Formula	Symmetry	Case	Functional	Remark	Result
ScRhO3	P21/c	(10-1) surface, ending in half a plane of O over Sc, from the bulk band edges	HSE06	-	VBM depth below vacuum 5.78 eV
O5 Si1 Sr3	No. 140	-	r2SCAN	-	calculated volume deformation potential of the minimum direct band gap -5.60 eV; bulk modulus 94.6 GPa
Al7 B1 N8	No. 8	electrons	HSE06+SOC	-	Seebeck coefficient at room temperature and a carrier concentration of 1e+18 cm⁻³ -399 μV/K; Seebeck coefficient at room temperature and a carrier concentration of 1e+19 cm⁻³ -209 μV/K; Seebeck coefficient at room temperature and a carrier concentration of 1e+20 cm⁻³ -69 μV/K
Ni (100)/cubic TaN (100) stack	-	-	r2SCAN+rVV10	-	work of separation W_sep 3.37 J/m^2; minimum distance across the interface d_min 2.23 Å; work function of Ni minus that of TaN 1.90 eV
Pd3PtCu3	R-3	-	r2SCAN	-	orbital-resolved DOS at EF for Pd 4d (eV⁻¹ per Pd atom) 1.05; orbital-resolved DOS at EF for Pt 5d (eV⁻¹ per Pt atom) 1.18; orbital-resolved DOS at EF for Cu 3d (eV⁻¹ per Cu atom) 0.31
hexagonal GeSb2Te4	R-3m	-	r2SCAN+rVV10 and r2SCAN	-	mean ε∞ 43.21
O6 Ru2 Sr1	No. 162	-	PBEsol+U	-	static εr 18.8
As1 Ni5 Se2	No. 139	-	r2SCAN+rVV10	-	distance between the nearest nickel and selenium atoms 2.32 Å; distance between the nearest nickel and arsenic atoms 2.48 Å; closest Ni–Ni contact distance 2.48 Å
Be2 Br6 Hg1	No. 15	-	r2SCAN+rVV10	-	E_above_hull 22 meV per atom; cohesive energy Ec 2.85 eV atom⁻¹; ρ_calc 4.76 g/cm^3; formation energy with SOC -0.913 eV atom⁻¹
Fe1 Ge1 Ta4	No. 124	-	r2SCAN	-	Fe-site μ_spin magnitude (incl. SOC) 1.44 Bohr magnetons
MgAu8Al2	C2/m	-	r2SCAN	-	CIELAB lightness L* 88; CIELAB red-green coordinate a* -1; b* 6; CIE 1976 a,b chroma 6
Ca3BiN (110)/AgYTe2 (100) stack	-	-	r2SCAN+rVV10	-	work of separation W_sep 0.69 J/m^2; minimum distance across the interface d_min 3.28 Å
stannite-type Cu2MgSnS4	-	N-for-S substitution (NS), at the defect's most favorable μ limit	r2SCAN with HSE06 band edges	-	charge-state 0 formation energy (EF at the VB maximum) 3.17 eV; charge-state -1 formation energy (EF at the VB maximum) 3.38 eV
Mn1 Ta3 Ti4	No. 229	-	r2SCAN	-	ρ_calc 9.61 g/cm^3; E_hull (compound itself excluded from the hull) 128 meV per atom; cohesive energy Ec 5.64 eV atom⁻¹; density of states at the Fermi level 1.26 per eV per atom
Os1 P1 Pd1	No. 216	cell parameters taken from OsPdAs	r2SCAN	without LO-TO splitting	maximum zone-center phonon frequency (no LO-TO splitting) 256 cm^-1
Al1 Hf2 Pd2 Sb1	No. 122	Sn-for-Sb substitution (SnSb)	r2SCAN with HSE06 band edges	-	(-/0) charge transition level above the VBM 0.05 eV; (-/0) charge transition level below the CBM 0.64 eV
AlSe	C2/m	at 300 K	r2SCAN+rVV10	-	median group velocity vg of the heat carriers in the most thermally resistive direction 0.93 km/s; median phonon lifetime (heat-carrying modes, minimum-κ direction) 36 ps
Bi1 C1 O3	No. 166	-	r2SCAN+rVV10	-	root-mean-square displacement of Bi along one axis at 0 K 0.035 Å; root-mean-square displacement of C along one axis at 0 K 0.055 Å; root-mean-square displacement of O along one axis at 0 K 0.067 Å
Ag3 Cr8 Se16 Zn1	No. 160	-	r2SCAN	-	magnetic moment per atom 0.78 μB/atom
Mg3 Pb4 Se2 Te5	No. 160	-	revPBE0	-	calculated lowest direct bandgap 2.092 eV
PbTi2O6	C2/m	Cl on O's site, site 4i at 0.35 0 0.89	r2SCAN with HSE06 band edges	further charges may be stable	(0/+) charge transition level below the CBM 0.01 eV
Bi2 Ca2 Sr1	No. 164	-	r2SCAN+rVV10	-	G 17.3 GPa; Young's modulus E 43.9 GPa; negative ratio of transverse to axial strain 0.27; ρ_calc 5.18 g/cm^3; bulk modulus 30.3 GPa; universal anisotropy factor AU 0.68
Y4Pd2ZnGa	R-3m	-	PBEsol	-	elastic stiffness coefficient c33 132.4 GPa; elastic stiffness coefficient c44 28.55 GPa; ν (Hill average) 0.336; longitudinal sound speed in the polycrystalline material 4.304 km/s; vt (polycrystal) 2.142 km/s; Debye characteristic temperature from elastic data 257.6 K
Rb3Mn2SnF9	P-3m1	-	r2SCAN+U	-	EFG tensor eigenvalue Vzz for Mn 0.30 ×10²¹ V/m²; asymmetry parameter of the electric field gradient at Mn 0.00; unsigned quadrupole coupling constant (QCC) of Mn 2.36 MHz; highest-frequency Mn NQR line 0.707 MHz; EFG tensor eigenvalue Vzz for Sn -1.35 ×10²¹ V/m²; asymmetry parameter of the electric field gradient at Sn 0.00